Simulation summary

| formula | symmetry | system | functional | result | lab value |
|---|---|---|---|---|---|
| Pb<sub>2</sub>YSbO<sub>6</sub> | #15 | - | DFT-HSE06 | theoretical energy gap 3.95 eV | - |
| bcc Rb | - | at 6 GPa | DFT-PBEsol | bulk modulus B<sub>0</sub> 19 GPa | Rb (cubic, Im-3m) at ambient pressure: bulk modulus 2.6 GPa (298 K) |
| Hg<sub>9</sub>Te<sub>8</sub> | #156 | - | DFT-r2SCAN | density ρ 7.78 g/cm³; formation energy with respect to competing phases 53 meV atom⁻¹; cohesive energy 1.45 eV/atom; density of states at the Fermi energy 0.12 per eV per atom | - |
| YPdTe | F-43m | - | r2SCAN+rVV10 | density ρ 7.45 g/cm³; formation energy with respect to competing phases 313 meV atom⁻¹; cohesive energy 4.78 eV/atom; density of states at the Fermi energy 0.64 per eV per atom | - |
| Ac<sub>2</sub>Ir<sub>2</sub>I | #194 | - | r2SCAN+rVV10 | volume 30.8 Å³/atom | - |
| Ba9Sr40Zn26 | P2/m | - | DFT-PBEsol | density ρ 3.66 g/cm³; density of states at the Fermi energy 1.09 per eV per atom | - |
| YCuW₂O₈ | P-1 | - | DFT-HSE06 | magnetic moment 0.00 Bohr magnetons per atom | - |
| Na4Mg4Bi3Sb | Pmc21 | - | r2SCAN+rVV10 | formation energy -0.51 eV/atom | - |
| BSeF | #38 | gap: HSE06, wavelength: 589, thickness: 500 | PBE with independent particles and HSE06's gap, at 589 nm | RI at 589 nm 1.84; 589 nm birefringence 0.791 | - |
| BaFe<sub>2</sub>Se<sub>4</sub> | #87 | - | r2SCAN linear response, Monte Carlo | antiferromagnetic ordering temperature T_N from linear-response exchange parameters 403 K | - |
| Ge<sub>2</sub>PbC<sub>3</sub> | #156 | isolated sheet, 1 layer | rev-vdW-DF2 | energy of cleavage 0.44 J/m² | - |
| Au<sub>5</sub>Sn | #155 | - | rev-vdW-DF2 | DOS within ~0.2 eV of E<sub>F</sub> 0.260 states/eV per atom | - |
| InBF4 | I41/amd | - | the Bethe-Salpeter equation (on r2SCAN's bands) | S<sub>1</sub> exciton binding energy (BSE) 1.385 eV; energy separation from S<sub>1</sub> to the first bright excitonic state 0.000 meV; total oscillator strength of the lowest bright exciton 6.17 per nm³; lowest bright exciton oscillator strength for optimally polarised light 18.5 per nm³; exciton singlet–triplet splitting 1582.0 meV | - |
| KTlCl<sub>2</sub>(10-10) surface | #164 | 11.2 Å film | HSE06@PBE | theoretical min. direct gap 4.593 eV | - |
| CsLu<sub>3</sub>O<sub>5</sub> | #47 | - | DFT-HSE06 | theoretical minimum direct energy gap 5.58 eV | - |
| MgNiPdSn | #216 | - | PBEsol with the coupling to phonons | Sommerfeld constant γ 5.74 mJ/(mol K²) | - |
| SrV4O9 | P4/n | - | r2SCAN+U | density ρ 3.89 g/cm³; formation energy with respect to competing phases 17 meV atom⁻¹ | - |
| double perovskite NaLaMgWO<sub>6</sub> | #4 | - | HSE06 with spin-orbit coupling | energy gap E<sub>g</sub> from the HSE06 hybrid functional with spin–orbit interaction 4.70 eV; offset of the smallest direct gap above the band gap from the HSE06 hybrid functional with spin-orbit interaction 0.07 eV | - |
| KNaSiF<sub>6</sub> | #149 | - | r2SCAN+rVV10 | theoretical energy gap 7.87 eV | - |
| LiCaCu<sub>2</sub>As<sub>2</sub> | #194 | - | DFT-PBE | density ρ 5.22 g/cm³; formation energy with respect to competing phases -7 meV atom⁻¹; cohesive energy 3.35 eV/atom; density of states at the Fermi energy 0.27 per eV per atom | - |
| CoAgCu<sub>2</sub> | #187 | - | vdW-DF-C09 | DOS within ~0.2 eV of E<sub>F</sub> 0.701 states/eV per atom; average Fermi velocity 4.271 10⁵ m/s; spin polarization ratio near the Fermi energy -52.40 %; maximum site-projected spin moment 1.585 μB | - |
| Ga<sub>2</sub>NbS<sub>2</sub> | #160 | wavelength: 633, thickness: 10 | DFT-r2SCAN | smallest principal value of ħω_p 2.24 eV; optical reflectance for 633 nm light 55 %; localised surface plasmon Q factor (−ε<sub>1</sub>/ε<sub>2</sub>) for 633 nm light 0.00; CIELAB lightness 80; a* (+ red, − green) 0.00; colour coordinate b* 7 | - |
| HfZrNi<sub>4</sub>Si<sub>4</sub> | #65 | - | PET-OMAD-S (machine-learned potential) | transverse sound velocity v<sub>t</sub> of the polycrystalline aggregate 2.913 km/s; Debye temperature Θ<sub>D</sub> from the average sound velocity 410.2 K | - |
| hcp Li | - | - | DFT-PBEsol | Debye temperature Θ<sub>D</sub> from the average sound velocity 388.0 K | Debye temperature 355 K (hcp, calorimetric) |